Simulation summary

formula	symmetry	theory	remark	result
Lu2GdNi6Al9	P6/mmm	PBE+U	-	unit cell volume 282.6 Å³; number of formula units Z 1
Ca$_{3}$Hf$_{2}$Se$_{7}$	#139	GGA-PBEsol	-	unit cell volume (24 atoms) 637.6 Å³; volume per atom 26.57 Å³
GeP$_{3}$ (germanium triphosphide)	#166	WC	-	unit cell volume (hexagonal axes, Z = 6) 419.4 Å³
AgGaS$_{2}$ (silver thiogallate)	#115	HSE	-	unit cell volume (4 atoms) 86.40 Å³; volume per atom 21.60 Å³
ZnHgSeTe	Pmm2	r²SCAN	-	unit cell volume 115.0 Å³; number of atoms in the cell 4
Mn$_{4}$O$_{10}$PbSr$_{3}$	#31	r2SCAN+U	-	unit cell volume 458.6 Å³; number of atoms in the cell 36; volume per atom 12.74 Å³
ZrBeSiAs	P4/nmm	r²SCAN	-	unit cell volume 125.4 Å³; number of formula units Z 2
Ga$_{2}$PdY$_{2}$	#12	GGA-PBEsol	-	unit cell volume 416.3 Å³; number of formula units Z 4
NiAs-type nickel(II) telluride	#194	DFT-LDA	-	unit cell volume (Z = 2) 70.53 Å³
MoN$_{2}$Zr	#164	DFT-LDA	-	unit cell volume (Z = 1) 42.59 Å³
Al$_{4}$AsNP$_{2}$	#25	GGA-PBEsol	-	unit cell volume 143.0 Å³; number of formula units Z 1; volume per atom 17.87 Å³
CuLiMg$_{2}$Rb$_{2}$SeTe$_{3}$	#1	r2SCAN+rVV10	-	unit cell volume (Z = 1) 291.1 Å³; volume per atom 29.11 Å³
Co$_{3}$Si$_{5}$W	#119	r²SCAN	-	unit cell volume (Z = 2) 236.5 Å³
CdRu$_{3}$W$_{3}$	#8	r²SCAN	-	unit cell volume 2413 Å³; number of atoms in the cell 154
NaSb	P4/mmm	GGA-PBE	-	unit cell volume 52.73 Å³; number of atoms in the cell 2
rock salt lead(II) selenide	-	WC	-	unit cell volume 226.5 Å³; number of atoms in the cell 8
Al5Ge	Cmmm	r2SCAN+D3(BJ)	-	unit cell volume 190.7 Å³; number of atoms in the cell 12
CN$_{3}$Zr$_{4}$	#166	r²SCAN	-	unit cell volume (hexagonal axes) 295.7 Å³; number of atoms in the cell 24
MnCN$_{2}$ (manganese carbodiimide)	#166	r²SCAN	-	unit cell volume (hexagonal axes, Z = 3) 136.7 Å³
Cl$_{5}$MnRb$_{2}$	#123	r2SCAN+U	-	unit cell volume 246.8 Å³; number of formula units Z 1
KLaO$_{6}$Ti$_{2}$	#225	SevenNet-0 (machine-learned potential)	doubtful: the cells may differ in a second way, such as a distortion that only some of them made, so their differences needn't come from the stated change	unit cell volume (40 atoms) 486.7 Å³
AgKSe	#129	PET-OMAD-S (machine-learned potential)	-	unit cell volume (Z = 2) 150.3 Å³
Al$_{5}$CoTiW	#123	GGA-PBE	-	unit cell volume 117.7 Å³; number of atoms in the cell 8
Ba$_{2}$O$_{7}$Ru$_{2}$	#227	r²SCAN	-	unit cell volume (Z = 8) 1217 Å³; volume per atom 13.83 Å³